DFT results

formula  space group  system  theory  result
Sc2AlN  #194  carbon incorporated on the nitrogen sublattice, 12.5% C  r2SCAN  density of states within about 0.4 eV of the Fermi energy 0.505 states/eV per atom
La3Au3Sb4  I-43d  -  r2SCAN+rVV10  G-modulus 43 GPa; modulus of elasticity 109 GPa